compound  symmetry  theory  vacuum level difference between the two sides of the monolayer [eV]  monolayer total magnetic moment [μB per formula unit]  monolayer thickness excluding van der Waals radii [angstrom]  lattice strain on going from bulk to free-standing monolayer [%]  bulk layer spacing d [angstrom]  shortest interatomic distance between layers [angstrom]
CoPaTe<sub>2</sub>  R3m  r²SCAN+rVV10  0.41  0.00  3.74  0.2  6.97  4.09